DFT results

Crystal; Symmetry; Theory; Resistivity × mean free path (ρλ) [10⁻¹⁶ Ω m²]; Product of bulk resistivity and mean free path along the most favourable axis [10⁻¹⁶ Ω m²]; ρλ along the worst axis [10⁻¹⁶ Ω m²]; Current spin polarization P (majority minus minority) [%]
rhombohedral HoAu3Al7; R-3c; r²SCAN+rVV10; 28.3; 22.1; 64.8; 0.00